DFT results

Within r²SCAN with HSE06 band edges, a Te-for-Sb substitution (TeSb) in PtTbSb (space group F-43m) (in the growth regime where the defect forms most readily) (remark: further charges may be stable) is found to have a formation energy (charge +1, Fermi level at VBM) of 0.27 eV and a formation energy (charge 0, Fermi level at VBM) of 1.08 eV. Within r²SCAN+rVV10 with HSE06 band edges, a N-for-S substitution (NS) in Hf2TeS6 (space group C2/m) (Wyckoff 4i, x = 0.17, y = 0, z = 0.58, growth conditions giving the defect its lowest formation energy) (remark: further charges may be stable) is found to have a formation energy (charge +1, Fermi level at VBM) of 3.07 eV and a formation energy (charge -1, Fermi level at VBM) of 2.52 eV. Within r²SCAN with HSE06 band edges, a Zn vacancy (VZn) in Zn4MgS5 (space group P3m1) (1b site (1/3, 2/3, 0.7), under the growth conditions most favorable for the defect) is found to have a formation energy (charge +2, Fermi level at VBM) of 1.29 eV, a formation energy (charge -1, Fermi level at VBM) of 3.21 eV and a formation energy (charge -2, Fermi level at VBM) of 4.64 eV. Within r²SCAN with HSE06 band edges, Cl on O's site in Ca2PdO4 (space group Pbam) (site 4g at 0.21 0.05 0, in equilibrium with the phases into which the crystal would decompose) is found to have a formation energy (charge +1, Fermi level at VBM) of 0.64 eV, a formation energy (charge 0, Fermi level at VBM) of 2.12 eV and a formation energy (charge -1, Fermi level at VBM) of 4.54 eV. Within r²SCAN+rVV10 with HSE06 band edges, antisite Ba on the Sn sublattice (BaSn) in SnBaS3 (space group Pnma) (in the growth regime where the defect forms most readily) (remark: further charges may be stable) is found to have a formation energy (charge -1, Fermi level at VBM) of 3.86 eV and a formation energy (charge -2, Fermi level at VBM) of 4.86 eV. Cl on S's site in AgTaS3 (space group Cmcm) (site 4c at 0 0.9 0.25, in the growth that favours it most) was studied in r²SCAN with HSE06 band edges, where its formation energy (charge +1, Fermi level at VBM) equals 0.83 eV and its formation energy (charge 0, Fermi level at VBM) equals 1.19 eV. Within r²SCAN+rVV10 with HSE06 band edges, a Pb vacancy (VPb) in rock salt PbSe (space group Fm-3m) (in the growth regime where the defect forms most readily) is found to have a formation energy (charge 0, Fermi level at VBM) of 0.70 eV, a formation energy (charge -1, Fermi level at VBM) of 0.70 eV and a formation energy (charge -2, Fermi level at VBM) of 0.70 eV. Within r²SCAN with HSE06 band edges, a Si-for-Al substitution (SiAl) in Al4Ba3O9 (space group P-1) (Wyckoff 2i, x = 0.26, y = 0.72, z = 0.43, growth conditions giving the defect its lowest formation energy) (remark: further charges may be stable) is found to have a formation energy (charge +1, Fermi level at VBM) of -3.15 eV and a formation energy (charge -1, Fermi level at VBM) of 7.56 eV. Within r²SCAN with HSE06 band edges, Mg vacancy in Mg3BiN (space group Pm-3m) (in the growth that favours it most) is found to have a formation energy (charge +2, Fermi level at VBM) of 3.12 eV, a formation energy (charge 0, Fermi level at VBM) of 2.56 eV, a formation energy (charge -1, Fermi level at VBM) of 2.57 eV and a formation energy (charge -2, Fermi level at VBM) of 2.60 eV. Within r²SCAN+rVV10 with HSE06 band edges, a S-for-N substitution (SN) in C22H12N4 (space group P-1) (2i site at (0.39, 0.5, 0.82), in equilibrium with the host's decomposition products) (remark: further charges may be stable) is found to have a formation energy (charge 0, Fermi level at VBM) of 0.62 eV and a formation energy (charge -1, Fermi level at VBM) of 2.39 eV. Antisite Ga on the Cu sublattice (GaCu) in GaCuOS (space group P21/c) (in the growth regime where the defect forms most readily) was studied in r²SCAN with HSE06 band edges (remark: further charges may be stable), where its formation energy (charge +2, Fermi level at VBM) equals 1.23 eV, its formation energy (charge +1, Fermi level at VBM) equals 2.07 eV and its formation energy (charge 0, Fermi level at VBM) equals 2.22 eV. An As vacancy (VAs) in SiAsTe3 (space group R-3) (in the growth regime where the defect forms most readily) was studied in r²SCAN+rVV10 with HSE06 band edges (remark: From another starting structure this defect rearranged the whole cell, so a lower form exists, its energies are upper limits, and its levels may be wrong), where its formation energy (charge 0, Fermi level at VBM) equals 1.38 eV, its formation energy (charge -1, Fermi level at VBM) equals 1.38 eV, its formation energy (charge -2, Fermi level at VBM) equals 1.40 eV and its formation energy (charge -3, Fermi level at VBM) equals 1.45 eV. A H interstitial (H_i) in Ba2P2S6 (space group P21/c) (in the growth regime where the defect forms most readily) was studied in r²SCAN+rVV10 with HSE06 band edges, where its formation energy (charge +1, Fermi level at VBM) equals -0.28 eV, its formation energy (charge 0, Fermi level at VBM) equals 2.41 eV and its formation energy (charge -1, Fermi level at VBM) equals 4.25 eV. Na on Mg's site in Na4MgTeO6 (space group C2) (in the growth that favours it most) was studied in r²SCAN with HSE06 band edges (remark: further charges may be stable), where its formation energy (charge +1, Fermi level at VBM) equals 1.47 eV, its formation energy (charge 0, Fermi level at VBM) equals 0.63 eV and its formation energy (charge -1, Fermi level at VBM) equals 2.44 eV. A H interstitial (H_i) in Sb2S6O21 (space group P-1) (in the growth regime where the defect forms most readily) was studied in r²SCAN+rVV10 with HSE06 band edges, where its formation energy (charge +1, Fermi level at VBM) equals -1.59 eV, its formation energy (charge 0, Fermi level at VBM) equals 1.95 eV and its formation energy (charge -1, Fermi level at VBM) equals 3.98 eV. Within r²SCAN with HSE06 band edges, interstitial S in Al2S3 (space group I41/amd) (in the growth that favours it most) (remark: further charges may be stable) is found to have a formation energy (charge 0, Fermi level at VBM) of 2.41 eV, a formation energy (charge -1, Fermi level at VBM) of 5.44 eV and a formation energy (charge -2, Fermi level at VBM) of 7.12 eV.